Calculated properties

Formula  Symmetry  System  Functional  Remark  Result
NiIr4  I4/m  -  r2SCAN  -  mean energy of a set of vacancies 1.81 eV
Fe$_2$MgO$_5$  Cmcm, orthorhombic  -  r2SCAN+U  -  vibrational free energy (50 K) 69 meV/atom; vibrational free energy (100 K) 68 meV/atom; vibrational free energy (200 K) 61 meV/atom; vibrational free energy (298 K) 48 meV/atom; vibrational free energy (600 K) -30 meV/atom; vibrational free energy (1000 K) -189 meV/atom
Sr$_4$Ba$_2$Sb$_3$O$_2$  I4/mmm, tetragonal  -  r2SCAN+rVV10  -  electrons per atom (filled shells, O 2p) 5.4; band centre from the Fermi level (filled shells, O 2p) -2.15 eV
Fm-3m ZrB$_{12}$(100)/I4$_1$md TaP(001) stack  -  -  r2SCAN+rVV10  -  shortest distance across 2.16 Å; contact potential 0.354 eV
In3Te3I  Pnma  -  r2SCAN+rVV10  -  nearest neighbours (In–I) 2.73 Å; nearest neighbours (In–In) 2.79 Å; nearest neighbours (In–Te) 2.81 Å
Ir2Ge3  R-3c  -  r2SCAN  -  unscreened plasma energy of free electrons 3.44 eV; least unscreened plasma energy over polarisations 2.73 eV; sunlight absorbed by an opaque piece 51 %; daylight through a 10 nm film 25 %; mean interband ε2 from 800 to 2500 nm 18
Fe$_{13}$Ge$_2$  P-1, triclinic  -  r2SCAN+rVV10  -  calculated band gap 0.00 eV
RhNi$_2$Y$_6$  Immm, orthorhombic  (310) slab, without spin polarization  r2SCAN  -  surface energy 1.21 J/m²
Cu$_3$KS$_2$  R-3m, rhombohedral  -  PET-OMAD-S (machine-learned potential)  -  elastic constant C11 -4.62 GPa; elastic constant C12 156.1 GPa; elastic constant C13 36.54 GPa; elastic constant C33 82.73 GPa; elastic constant C44 6.22 GPa
Sr$_2$Ge$_2$Se$_5$  P2$_1$/c, monoclinic  Cl incorporated on the Se sublattice, Wyckoff 4e, fractional coordinates (0.32, 0.51, 0.29), defect formation energy minimized over allowed chemical potentials  r2SCAN+rVV10 with HSE06 band edges  further charges may be stable  formation energy with Fermi level at valence band top (charge +1) -0.83 eV; formation energy with Fermi level at valence band top (charge -1) 2.76 eV; formation energy with Fermi level at valence band top (charge -2) 5.18 eV
Zn$_4$Hf$_3$Sc  Pmmm, orthorhombic  -  r2SCAN  -  energy of formation -0.27 eV per atom
CuSrSb  P6$_3$/mmc, hexagonal  Cr incorporated on the Cu sublattice, in the growth environment that most promotes this defect  r2SCAN+rVV10 with HSE06 band edges  -  formation energy with Fermi level at valence band top (charge +1) 1.27 eV; formation energy with Fermi level at valence band top (charge 0) 0.74 eV
ScCrV2O6  P1  -  r2SCAN+U  -  isochoric specific heat at 298 K 0.627 J/(g K)
CdAs2  I4122  Se on As's site, in the growth that favours it most  r2SCAN+rVV10 with HSE06 band edges  further charges may be stable  formation energy with Fermi level at valence band top (charge +1) 0.38 eV; formation energy with Fermi level at valence band top (charge 0) 1.30 eV
PtC6N4H12Cl2  P-1  -  r2SCAN+rVV10  -  nearest neighbours (C–H) 1.09 Å; nearest neighbours (C–N) 1.16 Å; nearest neighbours (Pt–N) 1.94 Å; nearest neighbours (Pt–Cl) 2.31 Å
C13H16BNO2  C2/c  -  r2SCAN+rVV10  -  nearest neighbours (C–H) 1.08 Å; nearest neighbours (C–N) 1.17 Å; nearest neighbours (B–O) 1.37 Å; nearest neighbours (C–C) 1.38 Å; nearest neighbours (C–O) 1.47 Å
AlAg$_2$Sr  R-3m, rhombohedral  -  r2SCAN  -  mean Bader charge (Sr) 1.41 e; mean Bader charge (Ag) -1.10 e; mean Bader charge (Al) 0.78 e
Cs$_2$SiF$_6$  Fm-3m, cubic  -  r2SCAN  -  energy above hull 0.0 meV/atom; cohesive energy 4.69 eV/atom; density 3.86 g/cm³
Al$_2$TeSe$_2$  I4$_1$md, tetragonal  -  r2SCAN+rVV10  -  energy of formation -0.85 eV per atom
YRh on top of AlN(000-1)  -  -  r2SCAN with HSE06 band edges  this method failed its lab check  electron barrier 2.76 eV; hole barrier 2.85 eV
HfMnY$_2$O$_6$  P2$_1$/c, monoclinic  -  r2SCAN+U  -  distance to the next valence band of its spin 0.00 eV
GaCa$_2$GeN  P2$_1$/m, monoclinic  -  r2SCAN  -  rms displacement at 298 K (Ca, a) 0.093 Å; rms displacement at 298 K (Ca, b) 0.098 Å; rms displacement at 298 K (Ca, c) 0.092 Å; rms displacement at 298 K (Ga, a) 0.081 Å; rms displacement at 298 K (Ga, b) 0.083 Å; rms displacement at 298 K (Ga, c) 0.108 Å
Ga$_5$Co$_4$Mn  P4/mmm, tetragonal  -  LDA  -  net moment 0.23 μB per atom
PdF$_2$  Fm-3m, cubic  -  LDA (VWN)  -  calculated band gap 0.00 eV
MnAg$_3$F$_8$  C222, orthorhombic  -  r2SCAN+U  -  field gradient Vzz (Mn) 2.97 ×10²¹ V/m²; field gradient's asymmetry (Mn) 0.10; quadrupole coupling size (Mn) 23.7 MHz; highest NQR line (Mn) 7.11 MHz
Ni$_3$Ge  I4/mmm, tetragonal  (101) slab, outermost layer Ge, subsurface Ni  r2SCAN  -  work function 4.79 eV
ScInO3  R-3  electrons  r2SCAN + SOC  -  Seebeck coefficient at 900 K (doping 1e+18 per cm³) -542 μV/K; Seebeck coefficient at 900 K (doping 1e+19 per cm³) -345 μV/K; Seebeck coefficient at 900 K (doping 1e+20 per cm³) -163 μV/K
CoPd5  Cmmm  -  HSE06  -  lowest optical phonon at the zone centre (negative if imaginary) 118.8 cm⁻¹
PtIr$_2$Ca$_2$  Immm, orthorhombic  -  r2SCAN  -  shear modulus 45.6 GPa; Young's modulus 121 GPa; Poisson ratio 0.33; density 10.6 g/cm³; hydrostatic bulk modulus 108 GPa; universal anisotropy index 2.3
AgC$_2$N$_3$  Cmcm, orthorhombic  -  LAK  -  calculated band gap 3.43 eV
Nb3Au2  I4/mmm  -1.2% biaxial strain in the (001) plane  r2SCAN  -  lowest optical phonon at the zone centre (negative if imaginary) 92.30 cm⁻¹
Nb$_7$TaC$_4$  Cm, monoclinic  dopants on nearby sites  HSE06  -  density of states within about 0.4 eV of the Fermi level 0.216 states/eV per atom